First-principles data

According to PET-OMat-S+D3(BJ) (machine-learned potential), Rb2SCl4Br2 in I4/mmm has a cell volume per atom of 28.5 Å3/atom.
According to HSE06 hybrid DFT, ordered In0.5Ga0.5As0.75Sb0.25 in Amm2 (fixed In2Ga2P3Sb cell) has a lowest zone-center optical phonon frequency (negative if imaginary) of 26.77 cm⁻¹.
According to r2SCAN+D3(BJ)-ATM, CuZrP2 in P4/nmm (at 3 GPa) has a cell volume per atom of 14.6 Å3/atom.
At the r2SCAN+rVV10 with HSE06 band edges level, rhombohedral Al2O3(0001) on top of rhombohedral CaGa2As2(10-14) shows a valence band discontinuity ΔEv (positive if higher in the film) of -5.23 eV and a conduction band discontinuity ΔEc (positive if higher in the film) of 2.56 eV.
At the r2SCAN+rVV10 level, C3Ge2Si4Zr in Imm2 shows a crystal density of 4.360 g/cm^3, a mean NN distance of 2.016 Å, a unit-cell parameter a of 3.140 Å, a unit-cell edge length b of 3.310 Å, a lattice parameter c of 28.21 Å and an average nearest-neighbor distance at the 2-coordinate Zr site of 2.178 Å.
According to r2SCAN meta-GGA, 99Ru Mössbauer spectroscopy of Ba3O9Ru2Tm in P6_3/mmc has a chemical isomer shift of Ru relative to ruthenium metal of -0.07 mm/s, an eQV_zz(Ru) of -0.73 mm/s, an electric field gradient Vzz at Ru of -9.43 ×10²¹ V/m² and a η of the EFG at Ru of 0.00.
According to r2SCAN+SOC, electrons in PbSnTe2 in P4/mmm (remark: The undoped crystal's own electrons and holes change the coefficient by 10 μV/K or more up to 10¹⁹ per cm³ at 300 K, up to 10¹⁹ at 600 K and up to 10²⁰ at 900 K, and the second set's often at heavier doping and lower temperature too. Those values, of which some even have their sign reversed, hang on the gap, and on giving electrons and holes the same relaxation time. r2SCAN usually makes a gap too narrow. HSE06 gives these bands a gap of 0.04 eV) has a Seebeck coefficient (1e+20 cm⁻³ doping, 300 K) of -37 μV/K.
According to DFT-LDA, Fe3IrPd2Rh2 in Fmmm has an average DOS within approximately ±0.2 eV of the Fermi level of 0.899 states/eV per atom, a spin polarization around the Fermi energy of 2.21 % and a highest spin magnetic moment among all atomic sites of 2.966 μB.
According to r2SCAN+U+rVV10, C4H6Mn2O6 in P21/c has a bulk modulus of 41 GPa.
According to r2SCAN meta-GGA, As replacing Si (As_Si) in non-crystalline hafnium-silicon-nitrogen-oxygen (18.2 at.% Hf, 18.2 at.% Si, 18.2 at.% N and 45.5 at.% O) (⟨…⟩ over sites) (remark: the same calculation in HSE06 failed its lab check in oxides; a learned potential made the glass) has an E(+1/0) - E_VBM of 2.18 eV, an acceptor ionization energy (0/−1) of 0.52 eV and an E(+1/−1) - E_VBM of 1.35 eV.
According to r2SCAN meta-GGA, Mo2TaV6 in C2/m has a formation energy of -0.06 eV atom⁻¹.
At the r2SCAN with HSE06 band edges level, B replacing N (B_N) in α-N4Si3 (2a site at x = 0, y = 0, z = 0.29, growth conditions giving the lowest defect formation energy) shows a charge-state +2 formation energy (EF at the VB maximum) of 1.56 eV, a charge-state +1 formation energy (EF at the VB maximum) of 1.67 eV, a charge-state 0 formation energy (EF at the VB maximum) of 2.41 eV, a charge-state -1 formation energy (EF at the VB maximum) of 6.32 eV and a charge-state -2 formation energy (EF at the VB maximum) of 11.35 eV.
According to r2SCAN meta-GGA, GaHoNi in Pnma has an absolute value of eQV_zz/h at the gallium nucleus of 23.9 MHz and a highest NQR transition frequency for Ga of 12.0 MHz.
At the r2SCAN meta-GGA level, BaCuGaP2 in Cccm shows a crystal density of 5.35 g/cm^3, a formation energy with respect to competing phases of 23 meV per atom, a cohesive energy (E_coh) of 3.84 eV atom⁻¹ and a DOS at the Fermi level of 0.03 per eV per atom.
According to r2SCAN meta-GGA, Ba2O6RhSc in Fm-3m has an elastic stiffness constant C11 of 289 GPa, an elastic stiffness constant C12 of 93.0 GPa and an elastic stiffness constant C44 of 89.8 GPa.
At the r2SCAN meta-GGA level, an O monovacancy (V_O) in non-crystalline hafnium-oxygen (33.3 at.% Hf and 66.7 at.% O) (⟨…⟩ over sites) (remark: the same calculation in HSE06 failed its lab check; a learned potential made the glass) shows an E(+2/−1) - E_VBM of 3.73 eV.
According to r2SCAN+SOC, CB electrons in O3TiTl2 in Pnma has a Seebeck coefficient (1e+18 cm⁻³ doping, 900 K) of -579 μV/K, a Seebeck coefficient (1e+19 cm⁻³ doping, 900 K) of -383 μV/K, a Seebeck coefficient (1e+20 cm⁻³ doping, 900 K) of -210 μV/K and a Seebeck coefficient (1e+21 cm⁻³ doping, 900 K) of -94 μV/K.
At the r2SCAN+rVV10 with HSE06 band edges level, trigonal CdAs2O6(10-10) on top of cubic SrF2(111) shows a valence band discontinuity ΔEv (positive if higher in the film) of 0.28 eV and a conduction band discontinuity ΔEc (positive if higher in the film) of -4.57 eV.
At the HSE06 hybrid DFT level, LaHfN2 in R-3m shows a lowest zone-center optical phonon frequency (negative if imaginary) of 104.0 cm⁻¹.
According to r2SCAN with HSE06 band edges, an O monovacancy (V_O) in NaO3P in P-1 (2i site at (0.13, 0.73, 0.51), under the growth conditions most favorable for the defect) (remark: further charges may be stable) has a defect formation energy with EF halfway between the VBM and CBM of 1.09 eV.
According to r2SCAN meta-GGA, Fe2Ni5V in Fmm2 has a theoretical bandgap of 0.00 eV.
According to r2SCAN meta-GGA, BCIrTh in P4/nmm has a CIELAB lightness L* of 73, an a* (CIELAB colour) of 0.00, a b* value of 0.00 and a CIELAB chroma of 0.00.
According to BEEF-vdW, LuYRu2Si2 in P4mm has a formation energy of -0.79 eV atom⁻¹.
At the DFT (PBEsol) level, BaS2 in Immm shows a lowest zone-center optical phonon frequency (negative if imaginary) of 95.15 cm⁻¹.